Calculated properties

Pt(110) [Fm$\bar{3}$m]/Ag$_3$PSe$_4$(010) [Pmn2$_1$] junction by r2SCAN+rVV10 → shortest interfacial contact distance 2.35 Å, interface dipole 0.178 eV
Cs2ZrTi3O9 (P63/m) by DFT (r2SCAN) → ρ 4.00 g/cm^3, signed distance to the hull of all other phases (positive above) 3 meV/atom, atomisation energy per atom 6.28 eV per atom
Ba3SiO5 (I4/mcm), Si vacancy, in the growth that favours it most by r2SCAN with HSE06 band edges (remark: further charges may be stable) → E$_f$(q = +2, E$_F$ = E$_{VBM}$) 1.64 eV, E$_f$(q = +1, E$_F$ = E$_{VBM}$) 2.21 eV, E$_f$(q = 0, E$_F$ = E$_{VBM}$) 3.51 eV, E$_f$(q = -1, E$_F$ = E$_{VBM}$) 5.02 eV, E$_f$(q = -2, E$_F$ = E$_{VBM}$) 6.52 eV, E$_f$(q = -3, E$_F$ = E$_{VBM}$) 8.16 eV
SnRu$_6$Ti$_5$ (#71) by DFT (r2SCAN) → electronic DOS at the Fermi energy 0.12 per eV per atom
Cs2SnI5Br (I4mm) by r2SCAN+rVV10 → energy separation between the two highest valence bands 0.03 eV
Ti$_2$ScP (#63) by DFT (r2SCAN) → electronic DOS at the Fermi energy 0.62 per eV per atom
Y5PdAu4 (P4/mmm) by DFT (r2SCAN) (remark: metallic, and in good metals electrons carry most of the heat) → Pugh's ratio B/G 2.87, longitudinal sound velocity 3.78 km s⁻¹, speed of sound (transverse waves) 1.84 km s⁻¹, mean sound velocity v$_m$ 2.07 km s⁻¹, Debye temperature T$_D$ 218 K, minimum lattice thermal conductivity 0.52 W m-1 K-1
platinum disulfide (#166), electron carriers by r2SCAN + spin-orbit coupling → maximum power factor per unit relaxation time (PF/τ) at room temperature 33 ×10¹⁰ W/(m K² s), maximum power factor per unit relaxation time (PF/τ) at 600 K 97 ×10¹⁰ W/(m K² s), maximum power factor per unit relaxation time (PF/τ) at 900 K 150 ×10¹⁰ W/(m K² s)
Rh$_4$Sb (#87) by DFT (r2SCAN) → Rh–Sb nearest-neighbor distance 2.69 Å
FrSnBr3 (Pm-3m) by r2SCAN+rVV10 shifted to the HSE06 gap → direct contribution to the absorption coefficient at 589 nm 13 per μm, ideal PCE at 0.5 μm absorber thickness (direct transitions only) 22.9 %
Al0.1875Ga0.8125N/GaN on AlN(0001) by HSE06 + spin-orbit coupling (remark: this method failed a lab check: barrier for holes) → barrier height for holes going from Al$_{0.1875}$Ga$_{0.8125}$N to GaN -0.154 eV
Sn$_3$S$_3$Se$_2$Te (#156) by DFT (LDA) (remark: doubtful: it includes the strain energy of another functional's geometry) → ΔH$_f$ -0.31 eV per atom
Al$_2$PtIrNi$_2$Zr$_2$ (#115) by DFT (r2SCAN) → n(Pt 5d) per atom summed over filled states 8.9, occupied Pt 5d band center relative to the Fermi level -4.42 eV, n(Al 3p) per atom summed over filled states 2.5, occupied Al 3p band center relative to the Fermi level -3.74 eV
YTaAs (I4/mmm), +2.25% biaxial strain in the (001) plane by DFT (r2SCAN) → V/N 21.0 Å³/atom
CrHf$_3$Se$_8$ (#164) by r2SCAN+rVV10 → density of states within about 0.4 eV of the Fermi energy 0.321 states/eV per atom, spin polarization near the Fermi level 32.68 %, highest spin magnetic moment among all atomic sites 3.014 Bohr magnetons
IrS$_2$Br (#166) by hybrid DFT (HSE06) → calculated band gap E$_g$ 1.58 eV